Calculated properties

1. erlichmanite (osmium disulfide): r2SCAN meta-GGA (remark: doubtful: so small a gap may close between the k-points) theoretical band gap 0.07 eV [experiment: optical gap 2.0 eV (298 K)]